## Cu
r²SCAN results
bulk modulus: 163 GPa
expt.: bulk modulus 138 GPa (293 K)

## MgNi3 (Pm-3m), double counting: fixed, kelvin: 600
PBEsol+DMFT at 600 K with a fixed double counting results
percentage of magnetic-ion-derived states at the poorer edge of the DMFT gap Eg, reported as 0 if Eg is zero or set by a wide band: 0.0 %

## ZnSe
PBEsol+D3 results
theoretical minimum vertical band gap: 1.203 eV
expt.: band gap 2.67 eV (cubic, 300 K)

## MoRhB (Pnma)
r²SCAN results
calculated density: 9.99 g/cc
formation energy with respect to competing phases: 89 meV per atom
cohesion energy: 6.09 eV atom⁻¹
density of states at the Fermi energy: 0.41 per eV per atom

## Ni2RuGa3 (P-3m1)
GGA-PBEsol results
formation energy from the elements: -0.36 eV atom⁻¹

## Li2Pd2Sn (R-3m)
r2SCAN, for the best-conducting or the mean polarisation results
remark: above a zero of ε1 at 4.32 eV that is too damped to count
Epl of the lowest plasmon mode (best-conducting or average polarization): 12.69 eV

## Pd2CuAg5 (112) (P4/mmm)
r²SCAN results
ΔE_ads of undissociated H2 at the r²SCAN level: -0.32 eV

## HfP2 (P6/mmm)
GGA-PBE results
D(E) averaged from about 0.2 eV below to about 0.2 eV above EF: 0.635 states/eV per atom
Fermi velocity averaged over the Fermi surface: 7.342 10⁵ m/s